{"formula": "MnNi₃", "sg": "I4/mmm, tetragonal", "xc": "PBEsol", "net moment [μB/formula unit]": 4.42}
{"formula": "H₆IrLi₂Tl", "sg": "R3m, rhombohedral", "xc": "r²SCAN", "net moment [μB/formula unit]": 0.00}